HSE06 run on non-crystalline O0.6667Si0.3333, Co on the Si site (remark: this method missed its lab check; a learned potential made the glass; HSE06 spreads holes too much in silica) finished: standard deviation over sites of the vertical level above valence band (charge +1 to 0) = 0.34 eV, standard deviation over sites of the vertical level above valence band (charge 0 to -1) = 0.12 eV, standard deviation over sites of the vertical level above valence band (charge -1 to 0) = 0.11 eV, standard deviation over sites of the vertical level above valence band (charge -1 to -2) = 0.12 eV, standard deviation over sites of the vertical level above valence band (charge -2 to -1) = 0.21 eV
r2SCAN run on Mg2InTaO6 [R3], at 600 K finished: cubic forces at classical thermal displacements percent of harmonic = 21, four phonon percent of heat carrying phonons scattering = 8, tunnelling percent of conductivity = 14
r2SCAN+rVV10 run on P21/c MoO2(10-1) on Pnma SrTa2O6(100) (remark: this method failed a lab check: work of separation) finished: work of separation = 1.19 J/m²
r2SCAN+U run on Ni5CrO4(BO3)2 [Pmc21] finished: plasma frequency = 0.28 eV, rms Fermi velocity = 1.03 ×10⁵ m/s, resistivity times mean free path = 701 ×10⁻¹⁶ Ω m², lowest plasma frequency = 0.23 eV, highest plasma frequency = 0.34 eV, resistivity times mean free path along best axis = 515 ×10⁻¹⁶ Ω m²
r2SCAN+rVV10 run on non-crystalline Hf0.56Si0.29Sc0.15O1.925 (remark: a learned potential made the glass) finished: Cahill-Pohl minimum thermal conductivity at 300 K = 0.94 W/(m K), Cahill-Pohl minimum thermal conductivity at high temperature = 1.0 W/(m K), longitudinal speed of sound = 4.92 km/s, transverse speed of sound = 2.66 km/s
r2SCAN run on Mn3CoAl4(104) [P4/mmm], Mn3CoAl4 termination above Mn3CoAl4 finished: surface energy = 1.8 J/m2
r2SCAN run on Hf2Ta4C3As3 [C2/c] finished: states at Fermi level with spin-orbit coupling = 0.23 per eV per atom
r2SCAN with HSE06 band edges run on CaY2O4 [Cmcm], Pm on the Ca site, optimal growth conditions for forming the defect (remark: further charges may be stable) finished: formation energy with Fermi level at valence band top (charge +1) = -4.73 eV
the study of adsorption in HSE06 (starting from r2SCAN's structures) run on Zr3Ga2 [P4/mbm], (211) surface finished: adsorption energy of H by HSE06 = -1.33 eV
PBEsol run on Cs2ZrBr5I [I4mm] finished: elastic constant C13 = 7.99 GPa, elastic constant C33 = 16.18 GPa, elastic constant C44 = 7.45 GPa, Poisson's ratio (Hill average) = 0.267, longitudinal speed of sound in a polycrystal = 2.044 km/s, transverse speed of sound in a polycrystal = 1.152 km/s
r2SCAN run on Sc6CuAuIn4 [I4/mmm], biaxially strained by +3% in the (001) plane, cell otherwise fixed (remark: without LO-TO splitting) finished: top optical phonon = 220 cm-1
r2SCAN run on bixbyite Dy2O3(110), Dy termination above Dy2O6, Dy, DyO2, O, 2 Dy, O, DyO2 and Dy3O6, from the bulk band edges (remark: 4f levels left out) finished: surface electron affinity = 0.6 eV